Simulation summary

ScCu2AlO4 in #164; rev-vdW-DF2; unit-cell volume: 91.84 Å³; number of atoms in the cell: 8; volume per atom: 11.48 Å³
Ba4BiSbN in #107; r2SCAN+rVV10; unit-cell volume (14 atoms): 515.5 Å³; volume per atom: 36.82 Å³
NaBO2 in R-3c; DFT-PBEsol; unit-cell volume (hexagonal axes): 783.4 Å³; number of formula units Z: 18; volume per atom: 10.88 Å³
Lu3CAs in #63; DFT-HSE06; unit-cell volume (20 atoms): 403.1 Å³
Tl2SCl6 in Immm; HISS; unit-cell volume (18 atoms): 476.4 Å³; volume per atom: 26.47 Å³
BaSrAlGe in P3m1; r2SCAN+rVV10; unit-cell volume (4 atoms): 146.6 Å³
CsRbNaScF6 in #131; DFT-PBE; unit-cell volume (20 atoms): 349.1 Å³
InGaNBi in #156; PET-OMAD-S (machine-learned potential); unit-cell volume: 86.90 Å³; number of atoms in the cell: 4